{"compound": "Fm-3m Ag(110) on P-4m2 AlGaAs2(100) [zincblende (110)]", "method": "r2SCAN+rVV10", "remark": "this method failed a lab check: work of separation", "work of separation per unit area [J/m2]": 1.26}
{"compound": "trigonal Al2Fe7", "space_group": "P-3m1, #164", "method": "DFT-PBEsol", "magnetic moment [μB per atom]": 1.55}
{"compound": "LaTiO2N", "space_group": "P21", "method": "DFT-r2SCAN", "lanthanum 5d occupation number per atom": 1.2, "lanthanum 5d band centre (filled states only, valence band top at zero) [eV]": -3.24, "lanthanum 4f occupation number per atom": 0.2, "lanthanum 4f band centre (filled states only, valence band top at zero) [eV]": -2.18, "titanium 3d occupation number per atom": 2.0, "titanium 3d band centre (filled states only, valence band top at zero) [eV]": -3.35}
{"compound": "tetragonal AlPt2Zn", "space_group": "P4/mmm, #123", "method": "DFT-r2SCAN", "EFG tensor eigenvalue V_zz for Zn [×10²¹ V/m²]": -2.51, "EFG asymmetry (Zn)": 0.00, "Zn quadrupolar coupling constant C_Q (absolute value) [MHz]": 7.40, "highest Zn NQR frequency [MHz]": 2.22, "EFG tensor eigenvalue V_zz for Al [×10²¹ V/m²]": -0.82, "EFG asymmetry (Al)": 0.00}
{"compound": "w-BN", "space_group": "P63mc, #186", "system": "point defect C_N, under the most favorable growth conditions for the defect", "method": "r2SCAN with HSE06 band edges", "defect formation energy with E_F halfway between the VBM and CBM [eV]": 0.25}
{"compound": "trigonal BrCa6H2N3", "space_group": "P-3m1, #164", "method": "DFT-r2SCAN", "nitrogen 2p occupation number per atom": 4.9, "nitrogen 2p band centre (filled states only, valence band top at zero) [eV]": -0.40, "hydrogen 1s occupation number per atom": 1.6, "hydrogen 1s band centre (filled states only, valence band top at zero) [eV]": -3.06, "bromine 4p occupation number per atom": 5.7, "bromine 4p band centre (filled states only, valence band top at zero) [eV]": -3.90}
{"compound": "cubic In2O3(1 1 1) surface", "measured": "In2O3 (Ia-3): surface ionisation energy 8.15 eV", "method": "DFT-r2SCAN", "surface IP [eV]": 6.43}
{"compound": "Ta2O5(100)–Ta(110) interface", "method": "r2SCAN+rVV10", "remark": "this method failed a lab check: a work of adhesion's change between two substrates", "interface separation energy [J/m2]": 2.47, "work of adhesion W_ad (at most 2γ_metal) [J/m2]": 2.47, "contact angle θ [°]": 97.9}
{"compound": "Rh4AuIn5", "space_group": "P4/mmm", "method": "DFT-r2SCAN", "Fermi-level density of states g(E_F) in the presence of SOC [per eV per atom]": 0.35}
{"compound": "AgZnInF6", "space_group": "P-31c", "system": "at 300 K", "method": "DFT-r2SCAN", "percentage ratio of third-order to harmonic forces under classical thermal sampling": 24, "four-phonon scattering as a percentage of all scattering of heat-carrying phonons": 18, "off-diagonal contribution to lattice thermal conductivity in percent": 27}
{"compound": "ZnS(110) (F-43m)/AlN(11-20) (P63mc) stack", "method": "r2SCAN+rVV10", "work of separation per unit area [J/m2]": 1.03, "shortest interatomic distance across the interface [Å]": 1.95, "interface dipole [eV]": 0.64}
{"compound": "tetragonal BCFeNb", "space_group": "P4/nmm, #129", "method": "MS2", "magnetic moment [μB per atom]": 0.44}
{"compound": "Hf3LiAl2", "space_group": "P4/mmm", "method": "DFT-PBEsol", "remark": "without LO-TO splitting", "ω_max(Γ) [cm-1]": 392}
{"compound": "CaWO4(001)–Cu(111) interface", "method": "r2SCAN+rVV10", "remark": "this method failed a lab check: a work of adhesion's change between two substrates", "interface separation energy [J/m2]": 0.52, "work of adhesion W_ad (at most 2γ_metal) [J/m2]": 0.52, "contact angle θ [°]": 136}
{"compound": "SrNi4C2", "space_group": "Cmmm", "method": "DFT-r2SCAN", "nearest-neighbour Ni–C distance [Å]": 1.88, "nearest-neighbour Sr–Ni distance [Å]": 3.06}
{"compound": "Sr3ZnPtO6", "space_group": "R-3c", "system": "Zn vacancy", "method": "DD-RSH-CAM", "remark": "further charges may be stable", "acceptor ionization energy (-1/0) [eV]": 1.31, "E_CBM - E(-1/0) [eV]": 4.36, "E(-2/-1) - E_VBM [eV]": 1.79, "E_CBM - E(-2/-1) [eV]": 3.88}
{"compound": "Nb3VSe8", "space_group": "R-3m", "method": "r2SCAN+rVV10", "logarithmic volume derivative of the magnetic moment": 0.44, "B [GPa]": 33.9}
{"compound": "hexagonal RbS2Y", "space_group": "P63/mmc, #194", "method": "DFT-PBEsol", "lowest ω_opt(Γ) (< 0 if imaginary) [cm-1]": 47.63}
{"compound": "trigonal Cs3FH2", "space_group": "P-3m1, #164", "method": "GW (G₀W₀@PBEsol)", "strong-absorption onset (α = 10 μm⁻¹) [eV]": 5.186, "optical reflectance for 589 nm light [%]": 5.282, "optical constant n at 589 nm": 1.597, "589 nm extinction coefficient": 0.000, "optical constant n at 193 nm": 1.733, "193 nm extinction coefficient": 0.286}
{"compound": "HgZn4SeTe4", "space_group": "R3m", "method": "Stillinger-Weber (force field)", "lowest ω_opt(Γ) (< 0 if imaginary) [cm-1]": 30.62}
{"compound": "CGaNb2 MAX phase", "space_group": "P63/mmc, #194", "method": "DFT-r2SCAN", "dω_max/dP [cm-1/GPa]": 3.5, "mode Grüneisen parameter γ of the highest optical phonon": 1.01, "lowest Grüneisen parameter among modes from 50 cm-1 upward": 0.85, "K [GPa]": 186}
{"compound": "tetragonal Ca3SnTe4", "space_group": "P4/mmm, #123", "method": "r2SCAN+rVV10", "effective mass of holes in the a–b plane [m0]": 0.076}
{"compound": "monoclinic C5H10ClN3", "space_group": "P21/c, #14", "method": "r2SCAN+rVV10", "E_hull [meV per atom]": 127, "cohesion energy [eV per atom]": 4.33, "mass per unit volume [g cm⁻³]": 1.40}
{"compound": "tetragonal C8Mg3V7(1 1 0) surface", "space_group": "I4/m, #87", "method": "DFT-r2SCAN", "E_surf [J/m2]": 1.77}